Simulation summary

SnNS in P21/c, #14 by r²SCAN+rVV10 => electrons per atom (filled shells, Sn 5s) 1.8, band centre from the valence band top (filled shells, Sn 5s) -5.40 eV, electrons per atom (filled shells, Sn 5p) 1.4, band centre from the valence band top (filled shells, Sn 5p) -2.82 eV, electrons per atom (filled shells, N 2p) 3.0, band centre from the valence band top (filled shells, N 2p) -7.23 eV
Ta2NiGe in P21/m, #11 by DFT (r2SCAN) => colour CIELAB (L*) 75, colour CIELAB (a*) 1, colour CIELAB (b*) 3, colour CIELAB (C*) 3
RbUGeO5 in C2/c, #15 by hybrid DFT (HSE06) => sizes of the largest moments within atomic spheres (U) 0.87 μB
BiAs2S4 in P1 by r²SCAN+rVV10 and r²SCAN => largest longitudinal e 1.00 C/m², largest longitudinal d 65.5 pC/N, largest shear d 118 pC/N, size of hydrostatic d 28.6 pC/N, largest longitudinal g 291 mV m/N, largest thickness coupling k2 19.5 %
Y3Zn4Ge4 in Immm by DFT (r2SCAN) => states at the Fermi level 0.25 per eV per atom
KAg2SbSe4 in I-42m, #121, -1% biaxial strain in the (100) plane by MACE-MPA-0 (machine-learned potential) => lowest optical phonon at the zone centre (negative if imaginary) 26.17 cm⁻¹
V2Ru5Rh in I4/mmm, 99Ru Mössbauer spectrum by DFT (r2SCAN) => mean isomer shift against Ru metal 0.09 mm/s
Pb5CdSeTe5 in P3m1, #156, -0.8% biaxial strain in the (0001) plane by SCAN+rVV10 => mean electron effective mass 0.18 m_e
Ti4P5 in I4/m, #87 by PET-OMat-S (machine-learned potential) => lowest optical phonon at the zone centre (negative if imaginary) 144.7 cm⁻¹
a-Sn0.6Zr0.4O2/4H-SiC interface by DFT (r2SCAN) (remark: a learned potential made the glass) => insulator density 5.544 g/cm³, insulator's optical permittivity 3.980
Li2CdSnS4 in Pmn21, #31, vacancy on the Sn sublattice (V_Sn) by r²SCAN with HSE06 band edges (remark: further charges may be stable) => transition level above valence band (+2/+1) 1.44 eV, transition level below conduction band (+2/+1) 1.62 eV, transition level above valence band (+1/0) 1.68 eV, transition level below conduction band (+1/0) 1.39 eV, transition level above valence band (0/-2) 2.44 eV, transition level below conduction band (0/-2) 0.63 eV
Ba5Al2Se8 in Cmce by r²SCAN+rVV10 => volume 29.9 Å³/atom
(001)-oriented Ba6Si2O surface in P21/c, #14, outermost layer 2 Ba, subsurface Ba, from the bulk band edges by hybrid DFT (HSE06) => surface electron affinity 2.07 eV
M-antimony(III) oxyfluoride by r²SCAN+rVV10 => bulk modulus 30 GPa
ZrTaMn4 in R3m, #160 by DFT (r2SCAN) => states at the Fermi level per eV per atom of its element (Zr 4d) 0.61, states at the Fermi level per eV per atom of its element (Ta 5d) 0.80, states at the Fermi level per eV per atom of its element (Mn 3d) 0.43
Sc3TeSe2 in Immm, #71 by DFT (r2SCAN) => formation energy -1.60 eV/atom
WFe4Al5 in P4/mmm, #123 by DFT (r2SCAN) => states at the Fermi level per eV per atom of its element (W 5d) 0.59, states at the Fermi level per eV per atom of its element (Fe 3d) 0.56, states at the Fermi level per eV per atom of its element (Al 3p) 0.12
HfTeSe in C2/m, #12, at 4 GPa by rVV10 => lowest optical phonon at the zone centre (negative if imaginary) 59.68 cm⁻¹
AlS in Pnnm by DFT (r2SCAN) => mean electron effective mass 1.40 m_e
PbSn in Immm, #71 by r²SCAN+rVV10 => formation energy 0.10 eV/atom
crystalline W3ScN4 electrode on a-ZrO2, interfacial oxygen 7 nm⁻² by r²SCAN with HSE06 band edges (remark: a learned potential made the glass; doubtful) => hole barrier 3.423 eV
HfTiS4 in P-3m1, 2 + 2 superlattice by r²SCAN+rVV10 (remark: doubtful: it includes the strain energy of another functional's geometry) => formation energy -1.50 eV/atom
Hf2TaMoMn5 in R-3m, double counting: fixed, bands: r2scan, kelvin: 600 by r²SCAN+DMFT at 600 K with a fixed double counting => magnetic ions' share of the states at the poorer edge of the gap by DMFT, taken as 0 if there is no gap or a wide band sets it 0.00 %
MnFeRh6 in P4/mmm by DFT (r2SCAN) => permittivity at 633 nm (ε1) -25, permittivity at 633 nm (ε2) 35
MgV4O10 in Pmm2 by r²SCAN+U => mean electron effective mass 4.70 m_e
Y3NS2 in Immm by DFT (r2SCAN) => daylight through a 10 nm film 76 %, width of hyperbolic range 0.00 eV, mean interband ε2 from 800 to 2500 nm 6.9
sodium tetraiodoaluminate (NaAlI4) in I-4, #82 by PBEsol+D3(BJ) => mean electron effective mass 0.45 m_e
BiSF in P63mc by SCAN+rVV10 => volume 21.2 Å³/atom
iridium diselenide (IrSe2) in P21/c, #14, no spin by r²SCAN+rVV10 => density 9.20 g/cm³, cohesive energy 4.68 eV/atom
Co3OF5 in Amm2 by r²SCAN+U => mean field temperature 374 K, Curie Weiss temperature -311 K
hexagonal tantalum diboride, -3% uniaxial strain along [11-20] by DFT (PBEsol) => calculated band gap 0.00 eV; vs lab value: unstrained TaB2 (P6/mmm): band gap 0 eV (metallic, no gap)
UPdSn in P63/mmc by DFT (r2SCAN) => electrons per atom (filled shells, U 6d) 2.8, band centre from the Fermi level (filled shells, U 6d) -3.06 eV, electrons per atom (filled shells, U 5f) 3.0, band centre from the Fermi level (filled shells, U 5f) -0.90 eV, electrons per atom (filled shells, Pd 4d) 9.2, band centre from the Fermi level (filled shells, Pd 4d) -3.53 eV